{"compound": "tetragonal Rh5Ir3", "space_group": "No. 123", "method": "r2SCAN meta-GGA", "crystal density [g/cm³]": 16.29, "signed distance to the hull of all other phases (positive above) [meV/atom]": 10, "cohesive energy [eV/atom]": 6.09, "total density of states (TDOS) at EF [per eV per atom]": 1.10}
{"compound": "orthorhombic Pr2ZrSe5", "space_group": "No. 62", "method": "r2SCAN meta-GGA", "ΔHf [eV/atom]": -1.99}
{"compound": "tetragonal NiCu6Ga", "space_group": "No. 139", "method": "r2SCAN meta-GGA", "K0 [GPa]": 165}
{"compound": "trigonal Pt7Cu2", "space_group": "No. 162", "method": "r2SCAN meta-GGA", "imaginary part of the interband dielectric function at 0.5 eV": 165, "imaginary part of the interband dielectric function at 0.75 eV": 69, "imaginary part of the interband dielectric function at 1 eV": 45, "imaginary part of the interband dielectric function at 1.25 eV": 34, "imaginary part of the interband dielectric function at 1.5 eV": 28, "imaginary part of the interband dielectric function at 2 eV": 20}